First-principles data

crystal	space group	method	remark	result
Ga$_2$AlBN$_4$	No. 25	rVV10	-	volume of the unit cell 103.1 Å³; number of atoms in the cell 8; volume per atom 12.88 Å³
Mg$_9$In$_2$Al	No. 123	r2SCAN	-	conventional cell volume (12 atoms) 260.4 Å³
YCuMg3S5	C2/m	r2SCAN	-	volume of the conventional unit cell 728.0 Å³; number of atoms in the cell 40
K$_2$CrH$_5$	No. 123	HSE06	not the ground state	volume of the unit cell (8 atoms) 129.3 Å³
TiTaRu$_2$	No. 123	PET-MAD-S 1.6 (machine-learned potential)	-	volume of the unit cell 61.02 Å³; number of formula units Z 1
Ba$_2$ZnAsSb	No. 11	PBEsol	-	volume of the unit cell (Z = 2) 337.0 Å³
Ta$_5$Fe	No. 123	EAM (force field)	-	volume of the conventional unit cell (Z = 1) 99.89 Å³; volume per atom 16.65 Å³
Y$_2$Sc$_2$GaN$_5$	No. 160	PBEsol	-	unit-cell volume (hexagonal axes) 361.5 Å³; number of formula units Z 3